First-principles data

Crystal, Space group, Case, Theory, Remark, E_f [eV per atom]
Pt3Ru, "Pmmm, #47", -, rSCAN, doubtful: it includes the strain energy of another functional's geometry, 0.02
AuV15, "Pmmm, #47", -, r²SCAN, -, -0.02
PtS6SnW, "Cm, #8", -, rVV10, -, -0.47
Br3CsEu, "Pnma, #62", -, r2SCAN+rVV10, -, -2.23
As6La5Y, "C2/m, #12", -, r2SCAN+rVV10, -, -1.82
As2HfMn2, "I4/mmm, #139", -, revTPSS, doubtful: it includes the strain energy of another functional's geometry, -0.34
Ag2In9Sr3, "Immm, #71", -, r²SCAN, -, -0.43
Cd4Fe3Ru, "P4/mmm, #123", -, PET-OMat-S (machine-learned potential), -, 0.45
AgCuIn2Te4, "Pm, #6", 2/2 superlattice, r²SCAN, -, -0.31
Ge2TaV2Zr, "P4mm, #99", -, LDA, doubtful: it includes the strain energy of another functional's geometry, -0.56
BiLiS4Sn, "P4/nnc, #126", -, r2SCAN+rVV10, -, -0.62
Ba2Mg5Zn4, "C2/m, #12", -, r²SCAN, -, -0.11